DFT results

When Ca₂NpHfN₄ (#10) is calculated with r²SCAN, the computed band-gap energy (incl. SOC) is 0.00 eV.
When Bi₁₅Po₂O₁₆Cl₁₅ (#8) is calculated with HSE06+D3, the computed band-gap energy (incl. SOC) is 1.35 eV, the ρ is 8.11 g cm⁻³ and the formation energy ΔE_cp relative to the most competing phases is 34 meV/atom.
When CaMg7Si8As16 (P1) is calculated with HSE06, the computed band-gap energy (incl. SOC) is 2.06 eV.
When Ba₃Au₂Al₉ (#71) is calculated with r²SCAN, the computed band-gap energy (incl. SOC) is 0.00 eV.
We ran r²SCAN on AuAl₇ (#225) and found that its computed band-gap energy (incl. SOC) is 0.00 eV.
We ran r²SCAN on MnPt₁₅In₄ (#123) and found that its computed band-gap energy (incl. SOC) is 0.00 eV.
We ran r2SCAN+rVV10 on Ba₃Sb (#62) and found that its computed band-gap energy (incl. SOC) is 0.00 eV.
We ran HSE06 on Ba₂GaSnSe₅ (#36) and found that its computed band-gap energy (incl. SOC) is 0.00 eV.
When a randomly mixed alloy of Sr₄Hf₁.₈₅₇Ti₁.₁₄₃O₁₀ (#139) is calculated with HSE06, the computed band-gap energy (incl. SOC) is 4.22 eV, the computed min. direct gap is 4.50 eV and the computed band-gap bowing is 1.35 eV.
When CuFeCrTe4 (P4122) is calculated with r²SCAN, the computed band-gap energy (incl. SOC) is 0.00 eV.
We ran r²SCAN on Ag₂Au (#63) and found that its computed band-gap energy (incl. SOC) is 0.00 eV.
When Sr₈As₃PBr₄ (#166) is calculated with HSE06, the computed band-gap energy (incl. SOC) is 2.02 eV.
When Ca₈Al₂Bi (#71) is calculated with r²SCAN, the computed band-gap energy (incl. SOC) is 0.00 eV.
We ran HSE06 on LaPtAs (#194) and found that its computed band-gap energy (incl. SOC) is 0.00 eV.
When Pd4AuTe8 (R-3m) is calculated with r2SCAN+rVV10, the computed band-gap energy (incl. SOC) is 0.00 eV.
When LaIn₃Te₄ (#166) is calculated with r2SCAN+rVV10, the computed band-gap energy (incl. SOC) is 0.00 eV.
We ran HSE06 on a randomly mixed alloy of CdGeₓSi₁₋ₓP₂ (x = 0.75) (#122) and found that its computed band-gap energy (incl. SOC) is 1.91 eV.
When Ca₂Ni₃IrGe₄ (#115) is calculated with r²SCAN, the computed band-gap energy (incl. SOC) is 0.00 eV.
We ran r²SCAN on La₂Pt₁₅Ag₂ (#166) and found that its computed band-gap energy (incl. SOC) is 0.00 eV.
When a randomly mixed alloy of BₓGa₁₋ₓN (x = 0.875) (#194) is calculated with HSE06 (remark: The cell didn't keep the structure that is given, since its atoms moved up to 1.2 Å from their sites, so its values are those of a distorted form), the computed band-gap energy (incl. SOC) is 5.19 eV.
When Sc4InSnN2 (P-6m2) is calculated with r²SCAN, the computed band-gap energy (incl. SOC) is 0.00 eV.
When RaHg₄F₁₂ (#229) is calculated with HSE06, the computed band-gap energy (incl. SOC) is 0.00 eV.
We ran HSE06 on Au₅SiSb (#123) and found that its computed band-gap energy (incl. SOC) is 0.00 eV.
When Ba₂Ag₄Bi₃Sb (#115) is calculated with r2SCAN+rVV10, the computed band-gap energy (incl. SOC) is 0.00 eV.
When Ta2FeSi2 (C2/m) is calculated with r²SCAN, the computed band-gap energy (incl. SOC) is 0.00 eV.
When La₂₀Cr₈C₁₂Te₇ (#225) is calculated with r²SCAN, the computed band-gap energy (incl. SOC) is 0.00 eV.
When Au₅Zn₇ (#12) is calculated with r²SCAN, the computed band-gap energy (incl. SOC) is 0.00 eV.
We ran r²SCAN on Ca₃Au₃Ga (#12) and found that its computed band-gap energy (incl. SOC) is 0.00 eV.
When Mn₂HfAl (#225) is calculated with r²SCAN, the computed band-gap energy (incl. SOC) is 0.00 eV.
We ran r²SCAN on Sc2Pd8Te (P4/mmm) and found that its computed band-gap energy (incl. SOC) is 0.00 eV.
We ran HSE06 on PtInSb (#129) and found that its computed band-gap energy (incl. SOC) is 0.00 eV.
We ran HSE06 on NiZrTe₂ (#64) and found that its computed band-gap energy (incl. SOC) is 0.00 eV.